DFT results

cubic Heusler Ni2MnGa
functional: BLYP
spin magnetic moment of Ni: 0.36 μB
spin magnetic moment of Mn: 3.37 μB
measured: ordered moment 0.24 μB (L2_1, for Ni, extrapolated to 0 K, polarised neutron scattering), ordered moment 3.84 μB (L2_1 austenite, for Mn, neutron diffraction)